DFT results

r2SCAN predicts that Cd2RbF6 (P-31m) has a volume of 19.4 Å³/atom. r2SCAN gives TaAu3Mg2O6(010) surface (C2/m) a surface ionization energy of 4.23 eV. r2SCAN predicts that BaGaBO3F2 (P63/m) has an electronic permittivity by r2SCAN of 2.83. r2SCAN gives Sc2InAl2N5 (C2/m) (-1% biaxial strain in the (001) plane) a lattice constant a of 10.05 Å, a lattice constant b of 3.076 Å, a lattice constant c of 7.629 Å, a density of 5.293 g/cm³, a mean distance to the nearest neighbour of 2.103 Å and a shortest distance from N to its first shell of neighbours of 2.049 Å. r2SCAN gives Cu2Ba2O5 (Pna21) a mean Bader charge (Ba) of 1.59 e, a mean Bader charge (Cu) of 1.22 e and a mean Bader charge (O) of -1.12 e. r2SCAN+rVV10 gives Fr2NpI6 (Fm-3m) a net moment of 0.00 μB/atom. MACE-MPA-0 (machine-learned potential) gives Ni6MgAsP3 (Amm2) an energy of formation of -0.48 eV/atom. r2SCAN+rVV10 predicts that SnCa3Te4 (P4/mmm) has an elastic constant (C11) of 78.8 GPa, an elastic constant (C12) of 38.7 GPa, an elastic constant (C13) of 12.0 GPa, an elastic constant (C33) of 103 GPa, an elastic constant (C44) of 17.4 GPa and an elastic constant (C66) of 47.1 GPa.